Formula & Space group & Theory & Remark & Relative total energy (Immm phase taken as zero) [meV per atom] \\
\hline
AuLi2 & Pnma, no. 62 & LDA & doubtful: it includes the strain energy of another functional's geometry & 13.89 \\